Calculated properties

CsK3F4 [Pm-3m] / r2SCAN (remark: doubtful: it includes the strain energy of another functional's geometry) / CsF–KF mixing energy (Fm-3m endmembers as reference) 58.98 meV atom⁻¹